Simulation summary

K2Na2PoS (space group P4/nmm)
functional: hybrid DFT (HSE06)
lowest optical-branch frequency at the BZ center (negative for an imaginary mode): 32.87 cm^-1

CuGa2AsSe2 (space group I-4m2)
functional: PET-MAD-S 1.6 (machine-learned potential)
lowest optical-branch frequency at the BZ center (negative for an imaginary mode): 61.81 cm^-1
orientation-averaged phonon thermal conductivity at 300 K: 8.327 W/(m·K)
in-plane (⊥ c) lattice thermal conductivity at 300 K: 9.451 W/(m·K)
c-axis phonon thermal conductivity κ_ph at T = 300 K: 6.079 W/(m·K)
isotopically pure lattice thermal conductivity κ_pure at 300 K, averaged over x, y and z: 8.431 W/(m·K)

TlAlMo2O8 (space group P-3m1)
functional: DFT (PBEsol)
lowest optical-branch frequency at the BZ center (negative for an imaginary mode): 26.87 cm^-1

VPd (space group Pmma, No. 51), uniaxial ε_[100] = +1.5%, ε_⊥ = 0
functional: MEAM (force field)
lowest optical-branch frequency at the BZ center (negative for an imaginary mode): 106.4 cm^-1

TiNiRu5 (space group P4/mmm, No. 123)
functional: hybrid DFT (HSE06)
lowest optical-branch frequency at the BZ center (negative for an imaginary mode): 73.98 cm^-1

NaMoO2 (space group R-3m)
functional: DFT (PBEsol)
lowest optical-branch frequency at the BZ center (negative for an imaginary mode): 191.5 cm^-1

Li2ZrCl6 (space group R-3, No. 148)
functional: rVV10
lowest optical-branch frequency at the BZ center (negative for an imaginary mode): 87.08 cm^-1

LaAu2Sn2 (space group I4/mmm, No. 139), in the LaAu2Ge2 lattice
functional: hybrid DFT (HSE06)
lowest optical-branch frequency at the BZ center (negative for an imaginary mode): -47.09 cm^-1

Cs2HfF6 (space group P-3m1)
functional: DFT (r2SCAN)
lowest optical-branch frequency at the BZ center (negative for an imaginary mode): 56.95 cm^-1
mean high-frequency relative permittivity: 2.237
polarization-averaged long-wavelength refractive index: 1.496
birefringence (n_e − n_o): -0.024

CdHg5S2Se4 (space group P1, No. 1), (001) plane strained biaxially by +1%, remaining dimensions unchanged
functional: DFT (PBEsol)
lowest optical-branch frequency at the BZ center (negative for an imaginary mode): 23.51 cm^-1

ZnCdO2 (space group P4/mmm)
functional: vdW-DF2
lowest optical-branch frequency at the BZ center (negative for an imaginary mode): -139.6 cm^-1

LaLi4Ag2 (space group I4/mmm, No. 139)
functional: DFT (PBEsol)
lowest optical-branch frequency at the BZ center (negative for an imaginary mode): 40.40 cm^-1

ilmenite-type ZnGeO3, biaxially strained by +3% in the (11-20) plane
functional: DFT (r2SCAN)
remark: doubtful: a label or description may not fit the structure that was computed
lowest optical-branch frequency at the BZ center (negative for an imaginary mode): 111.3 cm^-1
mean high-frequency relative permittivity: 4.043

Sr2Ir2AlSi (space group P4mm, No. 99)
functional: DFT (r2SCAN)
lowest optical-branch frequency at the BZ center (negative for an imaginary mode): 104.6 cm^-1

CsScCdBr6 (space group P312, No. 149)
functional: MACE-MPA-0 (machine-learned potential)
lowest optical-branch frequency at the BZ center (negative for an imaginary mode): 34.31 cm^-1

cinnabar-type HgSe, under 2 GPa pressure
functional: rev-vdW-DF2
lowest optical-branch frequency at the BZ center (negative for an imaginary mode): 32.88 cm^-1